[r²SCAN] ZrNi3 on F-terminated diamond(111): interface energy = -3.41 J/m²